Computed values

With r²SCAN+rVV10, we obtain for In5 P3 S3 (Pmm2) an isochoric specific heat at 298 K of 0.326 J/(g K).